Calculated properties

1. SrGe2As2 (space group P42mc), temperature: 300: Boltzmann equation in r2SCAN κ$_{l}$,avg (300 K, phonon BTE, r2SCAN) 1.06 W/(m K), minimum principal component of κ$_{ph}$(300 K) from the BTE at the r²SCAN level 1.01 W/(m K), max/min LTC anisotropy at room temperature (DFT-r2SCAN + BTE) 1.07, r2SCAN Boltzmann-equation mean phonon linewidth relative to frequency at room temperature 2.58 %, r2SCAN BTE coherent share of κ$_{lat}$ at room temperature 17.55 %